First-principles data

GaAl3AsP2Bi (space group Cm); DFT (LDA); unit-cell volume (Z = 2): 369.4 Å³
hexagonal trilithium antimonide; RPBE; unit-cell volume: 164.0 Å³; number of formula units Z: 2
FeGa2Al6 (space group P-62m); r2SCAN+rVV10; unit-cell volume: 138.0 Å³; number of atoms in the cell: 9
Ca6Cu16Al7 (space group Fm-3m); DFT (r2SCAN); unit-cell volume: 1886 Å³; number of formula units Z: 4; volume per atom: 16.26 Å³
SbAsV2O8 (space group P2); DFT (r2SCAN); unit-cell volume (Z = 1): 194.2 Å³
AgGeSiP3 (space group Cm); OFR2; unit-cell volume: 239.4 Å³; number of formula units Z: 2
Ga15PbSnSb15 (space group Cm); r2SCAN+rVV10; unit-cell volume (64 atoms): 1860 Å³
Hf2TaNbN4 (space group Pmm2); r2SCAN+rVV10; unit-cell volume: 88.50 Å³; number of formula units Z: 1
BAl3N4 (space group Pm); PET-OMAD-S (machine-learned potential); unit-cell volume: 148.7 Å³; number of formula units Z: 2; volume per atom: 9.294 Å³
alpha-cristobalite SiO2 (space group P41212); rigid-ion Morse (force field); unit-cell volume (Z = 4): 159.4 Å³
RhCo3 (space group Cmc21); SevenNet-0 (machine-learned potential); unit-cell volume: 186.4 Å³; number of formula units Z: 4
CaY3 (space group P-6m2); WC; unit-cell volume (Z = 1): 131.6 Å³
calcium phosphinate (space group C2/c); r2SCAN+rVV10; unit-cell volume: 536.8 Å³; number of formula units Z: 4
Ba2Pt2Si (space group Immm); DFT (r2SCAN); unit-cell volume: 255.4 Å³; number of atoms in the cell: 10
ZrSi2C3 (space group P3m1); rVV10; unit-cell volume (Z = 1): 70.73 Å³
Co3RuSiGe (space group Pm); SevenNet-0 (machine-learned potential); unit-cell volume (12 atoms): 144.0 Å³